1. C2H8FN4O4P [Cc]: SOGGA theoretical band gap 5.05 eV
2. 2H-copper aluminum oxide, (11-20) in-plane biaxial strain of -3.6%: r²SCANh theoretical band gap 3.38 eV